- cubic MnMoWTi (F-43m, cubic): r2SCAN colour CIELAB (L*) 81, colour CIELAB (a*) -1, colour CIELAB (b*) -1, colour CIELAB (C*) 2
- rhombohedral Ag<sub>3</sub>Mg<sub>2</sub>Sc<sub>2</sub> (R-3m, rhombohedral): r2SCAN colour CIELAB (L*) 77, colour CIELAB (a*) 4, colour CIELAB (b*) 6, colour CIELAB (C*) 7
- hexagonal In<sub>2</sub>Rh<sub>3</sub>Ba (P6/mmm, hexagonal): r2SCAN colour CIELAB (L*) 80, colour CIELAB (a*) -6, colour CIELAB (b*) 12, colour CIELAB (C*) 13
- HfTaB3 (Cmcm): r2SCAN colour CIELAB (L*) 77, colour CIELAB (a*) 0.00, colour CIELAB (b*) 2, colour CIELAB (C*) 2
- tetragonal AlPt<sub>2</sub>Si (P4mm, tetragonal): r2SCAN colour CIELAB (L*) 72, colour CIELAB (a*) -2, colour CIELAB (b*) 0.00, colour CIELAB (C*) 2
- rhombohedral Al<sub>3</sub>Ni<sub>4</sub>Si (R3, rhombohedral): r2SCAN colour CIELAB (L*) 76, colour CIELAB (a*) -4, colour CIELAB (b*) -2, colour CIELAB (C*) 5
- MgGa (C2/m): r2SCAN colour CIELAB (L*) 92, colour CIELAB (a*) 1, colour CIELAB (b*) 0.00, colour CIELAB (C*) 1
- tetragonal AlPtIrMn (I-4m2, tetragonal): r2SCAN colour CIELAB (L*) 81, colour CIELAB (a*) -1, colour CIELAB (b*) -1, colour CIELAB (C*) 1
- Y5Al2Bi (I4/mcm): r2SCAN colour CIELAB (L*) 73, colour CIELAB (a*) 1, colour CIELAB (b*) 10, colour CIELAB (C*) 10
- Ca4BiAsN (I4mm): r²SCAN+rVV10 colour CIELAB (L*) 45, colour CIELAB (a*) -4, colour CIELAB (b*) -18, colour CIELAB (C*) 19
- monoclinic Al<sub>2</sub>Ga<sub>5</sub>Mg<sub>5</sub> (C2/m, monoclinic): r2SCAN colour CIELAB (L*) 91, colour CIELAB (a*) 0.00, colour CIELAB (b*) 0.00, colour CIELAB (C*) 0.00
- orthorhombic In<sub>2</sub>LaS<sub>4</sub> (Cmcm, orthorhombic): r2SCAN colour CIELAB (L*) 50, colour CIELAB (a*) 0.00, colour CIELAB (b*) -13, colour CIELAB (C*) 13
- trigonal YLa<sub>2</sub>Se<sub>3</sub> (P-3m1, trigonal): r²SCAN+rVV10 colour CIELAB (L*) 66, colour CIELAB (a*) 3, colour CIELAB (b*) 28, colour CIELAB (C*) 29
- tetragonal TlPt<sub>5</sub>P (P4/mmm, tetragonal): r2SCAN colour CIELAB (L*) 81, colour CIELAB (a*) -2, colour CIELAB (b*) 1, colour CIELAB (C*) 2
- triclinic CuIrRh<sub>3</sub> (P-1, triclinic): r2SCAN colour CIELAB (L*) 91, colour CIELAB (a*) 0.00, colour CIELAB (b*) 3, colour CIELAB (C*) 3
- hexagonal AlB<sub>2</sub> (P6/mmm, hexagonal): r2SCAN colour CIELAB (L*) 81, colour CIELAB (a*) 5, colour CIELAB (b*) 13, colour CIELAB (C*) 14
- Ni8AlGe2 (Immm): r2SCAN colour CIELAB (L*) 82, colour CIELAB (a*) 1, colour CIELAB (b*) 12, colour CIELAB (C*) 12
- Ca2Cu6Sb5 (I4/mmm): r2SCAN colour CIELAB (L*) 77, colour CIELAB (a*) 0.00, colour CIELAB (b*) 0.00, colour CIELAB (C*) 0.00
- hexagonal CoZr<sub>6</sub>Se<sub>2</sub> (P-62m, hexagonal): r2SCAN colour CIELAB (L*) 80, colour CIELAB (a*) 1, colour CIELAB (b*) 4, colour CIELAB (C*) 4
- monoclinic Au<sub>4</sub>Ag<sub>3</sub>Pd<sub>2</sub> (C2/m, monoclinic): r2SCAN colour CIELAB (L*) 79, colour CIELAB (a*) 2, colour CIELAB (b*) 5, colour CIELAB (C*) 5
- tetragonal Pd<sub>4</sub>La<sub>2</sub>Sb<sub>3</sub>As (P-4m2, tetragonal): r2SCAN colour CIELAB (L*) 74, colour CIELAB (a*) -2, colour CIELAB (b*) 2, colour CIELAB (C*) 2
- tetragonal SnMoTi<sub>2</sub> (P4/mmm, tetragonal): r2SCAN colour CIELAB (L*) 79, colour CIELAB (a*) 1, colour CIELAB (b*) -1, colour CIELAB (C*) 1
- monoclinic BiZnAu<sub>6</sub>Ba<sub>2</sub> (C2/m, monoclinic): r2SCAN colour CIELAB (L*) 81, colour CIELAB (a*) -1, colour CIELAB (b*) 5, colour CIELAB (C*) 5
- hexagonal Ti<sub>3</sub>PN<sub>2</sub> (P6<sub>3</sub>/mmc, hexagonal): r2SCAN colour CIELAB (L*) 86, colour CIELAB (a*) 2, colour CIELAB (b*) 10, colour CIELAB (C*) 10
- tetragonal BiGaIn<sub>5</sub> (P4/mmm, tetragonal): r2SCAN colour CIELAB (L*) 93, colour CIELAB (a*) 2, colour CIELAB (b*) 1, colour CIELAB (C*) 2
- tetragonal AlGa<sub>4</sub>Rh (I4/mcm, tetragonal): r2SCAN colour CIELAB (L*) 81, colour CIELAB (a*) -4, colour CIELAB (b*) -2, colour CIELAB (C*) 4
- tetragonal TiMn<sub>2</sub>Si (P4/mmm, tetragonal): r2SCAN colour CIELAB (L*) 78, colour CIELAB (a*) 0.00, colour CIELAB (b*) 1, colour CIELAB (C*) 1
- hexagonal Ag<sub>6</sub>Sr<sub>2</sub>Ba (P6/mmm, hexagonal): r2SCAN colour CIELAB (L*) 83, colour CIELAB (a*) -2, colour CIELAB (b*) 4, colour CIELAB (C*) 5
- monoclinic Ga<sub>2</sub>Pd<sub>4</sub>La<sub>3</sub> (C2/m, monoclinic): r2SCAN colour CIELAB (L*) 74, colour CIELAB (a*) 5, colour CIELAB (b*) 4, colour CIELAB (C*) 6
- PdIn4 (I4/mmm): r2SCAN colour CIELAB (L*) 91, colour CIELAB (a*) 0.00, colour CIELAB (b*) 1, colour CIELAB (C*) 1
- monoclinic AuPd<sub>3</sub>Mg (C2/c, monoclinic): r2SCAN colour CIELAB (L*) 81, colour CIELAB (a*) 0.00, colour CIELAB (b*) 5, colour CIELAB (C*) 5
- tetragonal Ir<sub>5</sub>Sc<sub>2</sub>SiB<sub>2</sub> (P4/mbm, tetragonal): r2SCAN colour CIELAB (L*) 75, colour CIELAB (a*) -3, colour CIELAB (b*) 0.00, colour CIELAB (C*) 3